Compound & Symmetry & System & Functional & Result & measured \\
\hline
Nb3S & Pm-3n & - & r²SCAN & N(E) within ~0.4 eV of E$_{F}$ 0.511 states/eV per atom & - \\
Ca$_{2}$Pt$_{2}$Zn & Immm & - & r²SCAN & N(E) within ~0.4 eV of E$_{F}$ 0.370 states/eV per atom & - \\
CrPt & Pmma & -2% (001) biaxial strain & BEEF-vdW & N(E) within ~0.4 eV of E$_{F}$ 1.022 states/eV per atom; maximum site-projected spin moment 2.210 μ_B & unstrained CrPt (P4/mmm): ordered moment = 2.2 μB (for Cr, neutron diffraction) \\
Al$_{5}$Co$_{2}$ & P6$_{3}$/mmc & In$_{Al}$ (next to 10 Al and 3 Co), on 1 of 20 sublattice sites & OFR2 & N(E) within ~0.4 eV of E$_{F}$ 0.290 states/eV per atom & - \\
C$_{3}$HfMoTi & P3m1 & - & HSE06 & N(E) within ~0.4 eV of E$_{F}$ 0.253 states/eV per atom & - \\
AlIn$_{2}$N$_{2}$P & Pm & Se$_{P}$ (next to 4 In), on 1 of 4 sublattice sites & PBEsol & N(E) within ~0.4 eV of E$_{F}$ 0.159 states/eV per atom & - \\
Co$_{3}$Sc$_{2}$Zr & P4/mmm & - & r²SCAN & N(E) within ~0.4 eV of E$_{F}$ 0.421 states/eV per atom; DOS spin polarization near E$_{F}$ 32.60 %; maximum site-projected spin moment 1.262 μ_B & - \\
Zr3Pt2PdZn3 & P31m & - & rev-vdW-DF2 & N(E) within ~0.4 eV of E$_{F}$ 0.638 states/eV per atom & - \\